First-principles data

CaEu4F10 in Immm by r2SCAN → electron density of states mass 0.33 m_e, effective density of conduction states at 300 K 4.8e+18 per cm³, distance to the next conduction band of its spin 0.87 eV, distance to the conduction bottom of the other spin 0.44 eV, hole density of states mass 35 m_e, effective density of valence states at 300 K 5.2e+21 per cm³
(201)-oriented Ir$_2$Mn surface in Cm, monoclinic by r2SCAN → surface energy 2.5 J/m²